Computed values

monoclinic SnTaNbO6 [Cm] was studied in r²SCAN, where its computed slope of Eg versus the natural logarithm of volume equals 6.97 eV.
Within r²SCAN, orthorhombic Pb3TiO6 [Cmc21] is found to have a computed slope of Eg versus the natural logarithm of volume of -0.01 eV and a computed derivative of the smallest direct gap with respect to ln V of 0.36 eV.